Calculated properties

1. B3 MgSe: r2SCAN+rVV10 largest acousto-optic figure of merit for longitudinal sound 0.21 10⁻¹⁵ s³/kg, largest Brillouin figure n⁷p²/ρv 10.7 10⁻⁹ m² s/kg, change of the mean refractive index with pressure 1.04 10⁻³ per GPa, largest stress-optic coefficient 10.1 per TPa